Simulation summary

formula; space group; theory; result; experimental value
ferroelectric cesium dihydrogen phosphate; -; r2SCAN+rVV10; "ρ 3.39 g/cm^3; energy relative to competing phases -15 meV/atom; cohesion energy 4.55 eV atom⁻¹"; CsH2PO4 (monoclinic, P21/m): density 3.2 g/cm³
InRhY; P-62m, #189; DFT (r2SCAN); "ρ 8.04 g/cm^3; cohesion energy 4.82 eV atom⁻¹; electronic density of states at the Fermi level N(E_F) 0.59 per eV per atom"; -
NH4VHCl2; P2_1/m, #11; DFT (r2SCAN); "ρ 2.11 g/cm^3; energy relative to competing phases 44 meV/atom; cohesion energy 3.37 eV atom⁻¹"; -
ScMgNiAl; C2/m; DFT (r2SCAN); "ρ 3.72 g/cm^3; energy relative to competing phases 71 meV/atom; cohesion energy 3.90 eV atom⁻¹; electronic density of states at the Fermi level N(E_F) 0.59 per eV per atom"; -